[r2SCAN+rVV10] In4Bi3Sb (Fm-3m): unit-cell volume (Z = 8) = 2200 Å³
[r²SCAN] Sr2LaV2O7 (P4bm): unit cell volume = 605.3 Å³, number of formula units Z = 4, volume per atom = 12.61 Å³